Q: What does r2SCAN meta-GGA give for CsIO₃ (R3m, No. 160) (remark: signs depend on the cell's orientation)?
A: The e15 component of the piezoelectric stress tensor is -0.47 C/m², the e22 component of the piezoelectric stress tensor is 0.16 C/m², the e31 component of the piezoelectric stress tensor is -0.34 C/m² and the e33 component of the piezoelectric stress tensor is -0.60 C/m².

Task: estimate the r2SCAN meta-GGA result for Sr3Lu4O9 (R3) (remark: signs depend on the cell's orientation).
Answer: e11 component of the piezoelectric stress tensor -0.20 C/m², e14 component of the piezoelectric stress tensor 0.03 C/m², e15 component of the piezoelectric stress tensor 0.03 C/m², e22 component of the piezoelectric stress tensor 0.03 C/m², e31 component of the piezoelectric stress tensor -0.02 C/m² and e33 component of the piezoelectric stress tensor -0.78 C/m²

Q: What does r2SCAN+rVV10 and r2SCAN give for BiBa₄SbO (I4mm, No. 107) (remark: signs depend on the cell's orientation)?
A: The e15 component of the piezoelectric stress tensor is 0.13 C/m², the e31 component of the piezoelectric stress tensor is -0.02 C/m² and the e33 component of the piezoelectric stress tensor is 0.60 C/m².

Q: What does r2SCAN+rVV10 and r2SCAN give for TiPb₉O₁₁ (P4, No. 75) (remark: signs depend on the cell's orientation)?
A: The e14 component of the piezoelectric stress tensor is 0.02 C/m², the e15 component of the piezoelectric stress tensor is -0.07 C/m², the e31 component of the piezoelectric stress tensor is -0.06 C/m² and the e33 component of the piezoelectric stress tensor is -0.06 C/m².

Q: What does r2SCAN meta-GGA give for SnSbF₅ (Cc, No. 9) (remark: signs depend on the cell's orientation)?
A: The e31 component of the piezoelectric stress tensor is 1.21 C/m², the e32 component of the piezoelectric stress tensor is -0.39 C/m², the e33 component of the piezoelectric stress tensor is 0.02 C/m² and the e35 component of the piezoelectric stress tensor is 0.96 C/m².

Q: What does r2SCAN meta-GGA give for BiGa₂AlB₄O₁₂ (C2, No. 5) (remark: signs depend on the cell's orientation)?
A: The e14 component of the piezoelectric stress tensor is 0.21 C/m², the e16 component of the piezoelectric stress tensor is -0.04 C/m², the e21 component of the piezoelectric stress tensor is -0.42 C/m², the e22 component of the piezoelectric stress tensor is 0.53 C/m², the e23 component of the piezoelectric stress tensor is -0.02 C/m² and the e25 component of the piezoelectric stress tensor is 0.16 C/m².

Task: estimate the r2SCAN meta-GGA result for YNaP₂O₇ (P2₁, No. 4) (remark: signs depend on the cell's orientation).
Answer: e34 component of the piezoelectric stress tensor 0.00 C/m² and e36 component of the piezoelectric stress tensor 0.15 C/m²

Q: What does r2SCAN+rVV10 and r2SCAN give for In₂Ag₂SiSe₆ (Cc, No. 9) (remark: signs depend on the cell's orientation)?
A: The e11 component of the piezoelectric stress tensor is 0.04 C/m², the e12 component of the piezoelectric stress tensor is -0.05 C/m², the e13 component of the piezoelectric stress tensor is -0.14 C/m², the e15 component of the piezoelectric stress tensor is 0.00 C/m², the e24 component of the piezoelectric stress tensor is 0.11 C/m² and the e26 component of the piezoelectric stress tensor is -0.12 C/m².

Q: What does r2SCAN+U and HSE06 give for MnNiP₂O₇ (C2, No. 5) (remark: signs depend on the cell's orientation)?
A: The e14 component of the piezoelectric stress tensor is 0.51 C/m², the e16 component of the piezoelectric stress tensor is 0.87 C/m², the e21 component of the piezoelectric stress tensor is -0.20 C/m², the e22 component of the piezoelectric stress tensor is -0.07 C/m², the e23 component of the piezoelectric stress tensor is -0.16 C/m² and the e25 component of the piezoelectric stress tensor is 0.10 C/m².

Q: What does r2SCAN+U and HSE06 give for NiBiLaBaO₆ (P1, No. 1) (remark: signs depend on the cell's orientation)?
A: The e31 component of the piezoelectric stress tensor is -0.21 C/m², the e32 component of the piezoelectric stress tensor is 0.17 C/m², the e33 component of the piezoelectric stress tensor is -0.13 C/m², the e34 component of the piezoelectric stress tensor is 0.19 C/m², the e35 component of the piezoelectric stress tensor is -0.28 C/m² and the e36 component of the piezoelectric stress tensor is -0.02 C/m².

Q: What does r2SCAN+U and HSE06 give for Mn₃SiS₂F₆ (C2, No. 5) (remark: signs depend on the cell's orientation)?
A: The e14 component of the piezoelectric stress tensor is 0.25 C/m², the e16 component of the piezoelectric stress tensor is -0.34 C/m², the e21 component of the piezoelectric stress tensor is -0.07 C/m², the e22 component of the piezoelectric stress tensor is -0.03 C/m², the e23 component of the piezoelectric stress tensor is -0.15 C/m² and the e25 component of the piezoelectric stress tensor is 0.14 C/m².

Q: What does r2SCAN meta-GGA give for AlPO₄ (C2, No. 5) (remark: signs depend on the cell's orientation)?
A: The e34 component of the piezoelectric stress tensor is 0.00 C/m² and the e36 component of the piezoelectric stress tensor is 0.01 C/m².

Q: What does r2SCAN+rVV10 and r2SCAN give for MgBa₂Sb₂ (Cmc2₁, No. 36) (remark: signs depend on the cell's orientation)?
A: The e15 component of the piezoelectric stress tensor is -0.03 C/m², the e24 component of the piezoelectric stress tensor is -0.27 C/m², the e31 component of the piezoelectric stress tensor is 0.03 C/m², the e32 component of the piezoelectric stress tensor is -0.33 C/m² and the e33 component of the piezoelectric stress tensor is 0.45 C/m².

Q: What does r2SCAN meta-GGA give for BaPd(IO3)4 (P1) (remark: signs depend on the cell's orientation)?
A: The e21 component of the piezoelectric stress tensor is -0.03 C/m², the e22 component of the piezoelectric stress tensor is -0.07 C/m², the e23 component of the piezoelectric stress tensor is -0.39 C/m², the e24 component of the piezoelectric stress tensor is 0.27 C/m², the e25 component of the piezoelectric stress tensor is 0.22 C/m² and the e26 component of the piezoelectric stress tensor is -0.31 C/m².

Task: estimate the r2SCAN meta-GGA result for AlScMgO₄ (R3m, No. 160) (remark: signs depend on the cell's orientation).
Answer: e15 component of the piezoelectric stress tensor 0.29 C/m², e22 component of the piezoelectric stress tensor 0.35 C/m², e31 component of the piezoelectric stress tensor 0.27 C/m² and e33 component of the piezoelectric stress tensor -0.79 C/m²

Task: estimate the r2SCAN and HSE06 result for Bi₅Gd₃O₁₂ (I-43m, No. 217) (remark: signs depend on the cell's orientation).
Answer: e14 component of the piezoelectric stress tensor 0.20 C/m²

Task: estimate the r2SCAN+rVV10 and r2SCAN result for Ga₂CuAgTe₂Se₂ (C2, No. 5) (remark: signs depend on the cell's orientation).
Answer: e34 component of the piezoelectric stress tensor -0.03 C/m² and e36 component of the piezoelectric stress tensor 0.00 C/m²

Q: What does r2SCAN+rVV10 and r2SCAN give for BiAlCdTe (R3m, No. 160) (remark: signs depend on the cell's orientation)?
A: The e15 component of the piezoelectric stress tensor is 0.04 C/m², the e22 component of the piezoelectric stress tensor is 0.06 C/m², the e31 component of the piezoelectric stress tensor is 0.05 C/m² and the e33 component of the piezoelectric stress tensor is 0.01 C/m².

Task: estimate the r2SCAN meta-GGA result for Ga₁₂BaO₁₉ (P6₃mc, No. 186) (remark: signs depend on the cell's orientation).
Answer: e15 component of the piezoelectric stress tensor -0.04 C/m², e31 component of the piezoelectric stress tensor 0.06 C/m² and e33 component of the piezoelectric stress tensor 0.91 C/m²

Q: What does r2SCAN meta-GGA give for Ag2GeS3 (Cmc21) (remark: signs depend on the cell's orientation)?
A: The e15 component of the piezoelectric stress tensor is -0.20 C/m², the e24 component of the piezoelectric stress tensor is -0.17 C/m², the e31 component of the piezoelectric stress tensor is -0.21 C/m², the e32 component of the piezoelectric stress tensor is -0.20 C/m² and the e33 component of the piezoelectric stress tensor is 0.08 C/m².

Task: estimate the r2SCAN meta-GGA result for Al₃YCaO₇ (P2₁, No. 4) (remark: signs depend on the cell's orientation).
Answer: e14 component of the piezoelectric stress tensor 0.01 C/m², e16 component of the piezoelectric stress tensor 0.14 C/m², e21 component of the piezoelectric stress tensor -0.07 C/m², e22 component of the piezoelectric stress tensor -0.16 C/m², e23 component of the piezoelectric stress tensor -0.30 C/m² and e25 component of the piezoelectric stress tensor 0.37 C/m²

Task: estimate the r2SCAN and HSE06 result for NaO₃ (Imm2, No. 44) (remark: signs depend on the cell's orientation).
Answer: e15 component of the piezoelectric stress tensor 0.18 C/m², e24 component of the piezoelectric stress tensor -0.15 C/m², e31 component of the piezoelectric stress tensor 0.19 C/m², e32 component of the piezoelectric stress tensor 0.23 C/m² and e33 component of the piezoelectric stress tensor -0.45 C/m²

Q: What does r2SCAN meta-GGA give for ordered Ga₀.₂₅Al₀.₇₅N (Pmn2₁, No. 31) (remark: signs depend on the cell's orientation)?
A: The e15 component of the piezoelectric stress tensor is -0.32 C/m², the e24 component of the piezoelectric stress tensor is -0.32 C/m², the e31 component of the piezoelectric stress tensor is -0.53 C/m², the e32 component of the piezoelectric stress tensor is -0.54 C/m² and the e33 component of the piezoelectric stress tensor is 1.23 C/m².

Q: What does r2SCAN+rVV10 and r2SCAN give for ordered Hg₀.₂₅Cd₀.₇₅Te (P-43m, No. 215) (remark: signs depend on the cell's orientation)?
A: The e14 component of the piezoelectric stress tensor is 0.09 C/m².

Q: What does r2SCAN meta-GGA give for TiAg₂SrS₄ (I222, No. 23) (remark: signs depend on the cell's orientation)?
A: The e14 component of the piezoelectric stress tensor is 0.25 C/m², the e25 component of the piezoelectric stress tensor is 0.20 C/m² and the e36 component of the piezoelectric stress tensor is 0.11 C/m².

Task: estimate the r2SCAN meta-GGA result for BiCuMo2O8 (P1) (remark: signs depend on the cell's orientation).
Answer: e31 component of the piezoelectric stress tensor -0.16 C/m², e32 component of the piezoelectric stress tensor 0.08 C/m², e33 component of the piezoelectric stress tensor -0.88 C/m², e34 component of the piezoelectric stress tensor -0.02 C/m², e35 component of the piezoelectric stress tensor -0.38 C/m² and e36 component of the piezoelectric stress tensor -0.27 C/m²

Task: estimate the r2SCAN+rVV10 and r2SCAN result for C₅H₈LiNO₄ (P1, No. 1) (remark: signs depend on the cell's orientation).
Answer: e31 component of the piezoelectric stress tensor 0.00 C/m², e32 component of the piezoelectric stress tensor -0.03 C/m², e33 component of the piezoelectric stress tensor 0.02 C/m², e34 component of the piezoelectric stress tensor 0.00 C/m², e35 component of the piezoelectric stress tensor 0.05 C/m² and e36 component of the piezoelectric stress tensor -0.11 C/m²